1. Pd6In3Tl2Ga [Cmmm]: DFT-r2SCAN E_f -0.40 eV/atom